Calculated properties

formula  space group  case  method  result
AuLaBaTeSe2  Cmcm  potassium incorporated on the barium sublattice  r²SCAN+rVV10 with HSE06 band edges  acceptor ionization energy (1-/0) 0.03 eV; trap depth E_c − E_t (1-/0) 1.74 eV
cubic perovskite cesium calcium fluoride  -  hydrogen at an interstitial site  r²SCAN with HSE06 band edges  spectral width of the emission at T = 300 K (h⁺ capture, initial q = -1) 0.83 eV
Fe-Pt-Ni compound FePt2Ni  P4/mmm  (001) plane strained biaxially by +1.5%, remaining dimensions unchanged  WC  electronic DOS in a window of about ±0.2 eV centered on the Fermi energy 0.837 states/eV per atom; average v_F 3.298 10⁵ m/s; spin polarization ratio near the Fermi energy -57.72 %; maximum local spin moment 3.265 μB
La4GePTe2  P2/m  neutral tellurium-on-germanium antisite defect, 32-atom host supercell  r2SCAN  mean radial shift ⟨Δr⟩ of the defect's first neighbours (negative if inward) 0.144 angstrom; maximum change in position of a host atom 0.149 angstrom
FeBaS2O8  P-3m1  +1.5% uniaxial deformation along [0001]  PET-OMat-S (machine-learned potential)  E(ε) − E(0) 0.533 meV per atom; uniaxial stress σ (positive in tension) 0.784 GPa
GaLaOS2  Pbcm  magnesium incorporated on the lanthanum sublattice  DD-RSH-CAM  trap level E_t − E_v (1-/1+) 1.11 eV; trap depth E_c − E_t (1-/1+) 2.32 eV
Zr3O3N2  Cm  -  r2SCAN  single-crystal elastic constant C11 318 GPa; single-crystal elastic constant C12 148 GPa; single-crystal elastic constant C13 107 GPa; single-crystal elastic constant C22 305 GPa; single-crystal elastic constant C23 123 GPa; single-crystal elastic constant C33 317 GPa
P3121 BaZnO2(10-10) on Pna21 BeSiN2(100)  -  -  r²SCAN+rVV10 with HSE06 band edges  E_v(film) - E_v(substrate) -0.522 eV; E_c(film) - E_c(substrate) -3.04 eV
Eu2P3N7  P-421m  -  r2SCAN  magnetic moment 1.0 μB per atom
barium rhodium phosphide (BaRh4P2)  P42/mnm  -  r2SCAN  400–700 nm absorption cross section per volume of a sphere in water in the small-particle limit 17 μm²/μm³; 700–1350 nm absorption cross section per volume of a sphere in water in the small-particle limit 3.7 μm²/μm³
GdOs2GeSi  I4mm  -  r2SCAN  real part of the relative permittivity at 633 nm 4.7; ε_2 at 633 nm 10
Hf-Al-Mn compound HfAl2Mn3  P4/mmm  +3.6% shear deformation between [100] and [001]  r2SCAN  lowest ω_opt(Γ) (< 0 if imaginary) 114.5 cm-1
potassium zinc uranium telluride (KZnUTe3)  P21/m  -  r²SCAN+rVV10  magnetic moment 0.5 μB per atom
melilite-type ZnBa2Ge2OS6  -  -  r2SCAN  d_NN(Ge–O) 1.84 angstrom; d_NN(Ge–S) 2.15 angstrom; d_NN(Zn–S) 2.34 angstrom; d_NN(Ba–O) 3.04 angstrom
TeS3  R-3c  -  HSE06  atomic volume 21 Å³/atom
Nb4Zr2C3Sb3  C2/c  -  r2SCAN  d_NN(Nb–C) 2.23 angstrom; d_NN(Zr–C) 2.32 angstrom; d_NN(Zr–Sb) 2.92 angstrom